Computed values

Calculations on MgV2Te4 [#12] with HSE06 hybrid DFT yield a conventional cell volume of 359.0 Å³ and a number of formula units Z of 2. Calculations on Hg3Zn2Se5 [#8] with r2SCAN meta-GGA yield a unit cell volume of 532.6 Å³ and a number of atoms in the cell of 20. With DFT (PBEsol), we obtain for Ba2CdSb2 [#36] a conventional cell volume (20 atoms) of 734.5 Å³. With HSE06 hybrid DFT, we obtain for In3N2As [#156] a unit cell volume (Z = 1) of 114.9 Å³.